* Co2MnGe0.75Ga0.25 in Fm-3m, configurationally random alloy: r²SCAN mean absolute spin magnetic moment within Co atomic spheres 0.98 Bohr magnetons, mean absolute spin magnetic moment within Mn atomic spheres 3.11 Bohr magnetons, mean absolute spin magnetic moment within Ga atomic spheres 0.07 Bohr magnetons
* L10 PtZn, (101) surface, outermost layer PtZn, subsurface PtZn: r²SCAN γ_surf 1.47 J/m2
* Ba3MgGeN4 in Pnna: r²SCAN Bader partial charge averaged over Ba sites 1.37 e, Bader partial charge averaged over Mg sites 1.66 e, Bader partial charge averaged over Ge sites 1.76 e, Bader partial charge averaged over N sites -1.88 e
* LaZnBiO in P4/nmm: r²SCAN shear modulus 17.3 GPa, Young's modulus E 47.4 GPa, ν 0.37, ρ_calc 7.98 g cm⁻³, bulk modulus 59.2 GPa, A^U 8.1
* Pb2AcFeO6 in R3: r2SCAN+U shifted to the HSE06 gap computed E_onset − E_g 0.20 eV, direct absorption onset at α = 10 μm⁻¹ 2.90 eV, α_direct at λ = 589 nm 0.00 per μm, ideal PCE at 0.5 μm absorber thickness (direct transitions only) 13.5 %
* CoRu7 in Fm-3m, constrained to the CoNi7 lattice: optB86b-vdW computed band gap 0.00 eV
* Ba28In11 in Imm2: r²SCAN net magnetization 0.03 μ_B/atom
* La6In5Al in Immm: r²SCAN bare Drude plasma energy 2.90 eV, minimum unscreened ħω_p over polarizations 2.80 eV, energy of the lowest plasmon mode 11.59 eV, plasmonic figure of merit −ε′/ε″ at 633 nm 0.09, fraction of incident sunlight absorbed by an opaque specimen 38 %, luminous transmittance T_lum for a 10 nm thin film 20 %
* Li2ScTiB6 in P-6m2: linear response in r2SCAN electron-phonon mass enhancement parameter λ 0.46
* CsZn2(BO3)Cl2 in R32, hole carriers: r2SCAN with spin–orbit coupling peak relaxation-time-normalized power factor at 300 K 12 ×10¹⁰ W/(m K² s), peak relaxation-time-normalized power factor at 600 K 19 ×10¹⁰ W/(m K² s), peak relaxation-time-normalized power factor at 900 K 21 ×10¹⁰ W/(m K² s)
* Cs2CuScI6 in Fm-3m: r2SCAN+rVV10 convex hull distance ΔE_hull 64 meV atom⁻¹, E_coh per atom 3.16 eV per atom, ρ_calc 4.98 g cm⁻³, SOC-corrected formation energy -1.286 eV per atom
* Ba3Sr2Au3 in Cm: r²SCAN 5d-projected local density of states at the Fermi level per eV per barium atom 0.86, 4d-projected local density of states at the Fermi level per eV per strontium atom 0.63, 5d-projected local density of states at the Fermi level per eV per gold atom 0.025
* Ta3NbC2N2 in P3m1, neutral N vacancy (next to 4 Ta), 32-atom cell: r²SCAN near-Fermi-level density of states (DOS, window half-width ≈ 0.4 eV) 0.449 states/eV per atom
* ScHfNi2Ga4 in Amm2: r²SCAN single-crystal elastic constant C11 208 GPa, single-crystal elastic constant C12 124 GPa, single-crystal elastic constant C13 74.3 GPa, single-crystal elastic constant C22 246 GPa, single-crystal elastic constant C23 63.8 GPa, single-crystal elastic constant C33 255 GPa
* CsMgSbTe3 in Cmc21: r2SCAN+rVV10 magnitude of the Mg quadrupole coupling constant 3.24 MHz, highest-frequency Mg NQR line 0.955 MHz, V_zz at the Sb nucleus -1.63 ×10²¹ V/m², asymmetry parameter η of the Sb EFG tensor 0.66, magnitude of the Sb quadrupole coupling constant 21.5 MHz, highest-frequency Sb NQR line 6.00 MHz
* Y2Se in Cmcm: r²SCAN rms Fermi velocity 3.28 10⁵ m/s, ω_p,a 2.65 eV, Drude plasma frequency for E ∥ b 2.79 eV, Drude plasma frequency for E ∥ c 2.27 eV
* AgCu2TaSe4 in P-42m: r2SCAN+rVV10 (remark: without LO-TO splitting) highest-frequency Γ mode without LO–TO splitting 271 cm⁻¹
* YPd6Sb4 in P-6m2: r²SCAN total DOS at the Fermi energy calculated with SOC 0.36 per eV per atom
* NaCa2TcH6 in Fm-3m: HSE computed band gap 3.05 eV
* Ag3CuTeS in P21, (010) surface: r2SCAN+rVV10 (remark: perhaps lowered by a distortion) γ_surf 0.37 J/m2
* Pb2InNpBr8 in P2/m: r2SCAN+U V_zz at the Pb nucleus -8.65 ×10²¹ V/m², asymmetry parameter η of the Pb EFG tensor 0.41, V_zz at the In nucleus 1.56 ×10²¹ V/m², asymmetry parameter η of the In EFG tensor 0.58, magnitude of the In quadrupole coupling constant 29.1 MHz, highest-frequency In NQR line 4.72 MHz
* Na2PuSbSe4 in P2/m: r2SCAN+rVV10 minimum Sb–Se interatomic distance 2.88 angstrom, minimum Pu–Se interatomic distance 2.91 angstrom, minimum Na–Se interatomic distance 2.99 angstrom
* SrAsSe2F in P4/nmm: r2SCAN+rVV10 computed min. direct gap 0.35 eV
* Ca2CoPoO6 in P21/c: r2SCAN+U net magnetization 0.00 μ_B/atom